{"compound": "Mo4CoNb", "space_group": "#35", "system": "+2.4% (001) biaxial strain", "method": "r²SCAN", "lowest zone-center optical phonon frequency (negative if imaginary) [cm-1]": -47.70}